Formula	Space group	Method	Remark	Result
NiIrP	P4/nmm	DFT-r2SCAN	-	magnetic moment per formula unit 0.00 μB
cubic MnCuAu₂	#225	DFT-r2SCAN	-	magnetic moment per formula unit 0.00 μB
tetragonal CsRbCl₂	#123	r2SCAN+rVV10	-	magnetic moment per formula unit 0.00 μB
tetragonal Sr₃TiFe₂O₉	#123	DFT-PBEsol	-	net moment 6.58 μB/formula unit
tetragonal BaOsSi	#129	DFT-r2SCAN	the magnetic order is undecided	total spin moment per formula unit 0.04 μB
tetragonal Ca₄ZnO₅	#79	DFT-HSE06	-	magnetic moment per formula unit 0.00 μB
trigonal NbReSeTe₃	#156	MS2	doubtful: a missing or small moment may come from starting with too little spin, or none	total magnetic moment 0.00 μB per formula unit
orthorhombic Li₃MoO₄(O₂)	#36	DFT-r2SCAN	-	total spin moment 0.00 μB/formula unit
rhombohedral Bi₂PTeI	#160	rev-vdW-DF2	-	total spin moment 0.00 μB per formula unit
monoclinic CsBiO₂	#15	DFT-r2SCAN	-	net moment 0.00 μB/formula unit
triclinic BaAg₂VSe₃S	#1	DFT-r2SCAN	-	magnetic moment per formula unit 1.04 μB
TiMo2Be2C4	R-3m	DFT-r2SCAN	-	total spin moment per formula unit 0.00 μB